Calculated properties

crystal, space group, functional, vibrational entropy at 50 K [J/(mol K)], vibrational entropy at 100 K [J/(mol K)], vibrational entropy at 200 K [J/(mol K)], vibrational entropy at 298 K [J/(mol K)], vibrational entropy at 600 K [J/(mol K)], vibrational entropy at 1000 K [J/(mol K)]
Bi₄SnSe₇, P-3m1, r2SCAN+rVV10, 102, 247, 433, 550, 756, 908
PdAl, P213, r2SCAN meta-GGA, 3.8, 16.0, 39.8, 57.2, 90.4, 115.4
SrAg₂Se₂, P-3m1, r2SCAN+rVV10, 44.5, 103.5, 181.0, 229.0, 315.0, 378.5
ZnSnO₂, C2/m, r2SCAN meta-GGA, 14.0, 36.8, 76.4, 107.6, 170.8, 220.0
Ca₂AlGeP, P2₁/m, r2SCAN meta-GGA, 13.5, 47.5, 109.5, 153.5, 236.5, 299.5
olivine-type NaHoGeO₄, -, r2SCAN meta-GGA, 9.8, 38.5, 98.7, 147.7, 253.4, 338.1
CaNiSi₂, Cmcm, r2SCAN meta-GGA, 4.8, 24.0, 67.6, 101.2, 166.8, 216.8
InGaCrF₆, C2, r2SCAN+U, 42.3, 99.0, 194.4, 266.4, 411.3, 522.9